Task: estimate the r2SCAN+U result for Cs₃NiO₆ in P-1.
Answer: cell volume V (Z = 2) 451.6 Å³

Task: estimate the PBEsol result for AgNi₂La₂ in P4/mbm.
Answer: cell volume V (10 atoms) 207.2 Å³

Task: estimate the MACE-MPA-0 (machine-learned potential) result for Zn₂Mg₃S₃Se₂ in Cm.
Answer: cell volume V 469.2 Å³ and number of atoms in the cell 20

Q: What does r2SCAN+SOC give for Pt₄VTa₃ in I4/mmm?
A: The cell volume V (16 atoms) is 249.5 Å³ and the volume per atom is 15.59 Å³.

Task: estimate the r2SCAN+rVV10 result for CdPb₃SSe₃ in Imm2.
Answer: cell volume V 430.1 Å³ and number of formula units Z 2

Q: What does r2SCAN give for B2 GaCo?
A: The cell volume V is 23.01 Å³ and the number of formula units Z is 1.

Q: What does r2SCAN give for galena (PbS) in Fm-3m?
A: The cell volume V is 213.3 Å³, the number of atoms in the cell is 8 and the volume per atom is 26.66 Å³.

Task: estimate the r2SCAN result for η-Hf₃N₂.
Answer: cell volume V (hexagonal axes, 15 atoms) 207.9 Å³ and volume per atom 13.86 Å³